Within hybrid DFT (HSE06), monoclinic NaTlBaO3 (space group C2/c) is found to have a calculated least direct gap of 2.41 eV, a calculated band gap with spin-orbit coupling of 2.40 eV and a calculated least direct gap with spin-orbit coupling of 2.40 eV. Within DFT (r2SCAN), cubic Tm3Au3Sb4 (space group I-43d) (at 300 K) is found to have a lattice thermal conductivity of 1.2 W/(m K), an isotopically pure lattice thermal conductivity of 1.2 W/(m K), a lattice thermal conductivity in 100 nm grains of 0.78 W/(m K), a lattice thermal diffusivity of 0.68 mm²/s, an isochoric heat capacity of 1.72 MJ/(m³ K) and a heat capacity weighted anharmonic linewidth percent of frequency of 1.7.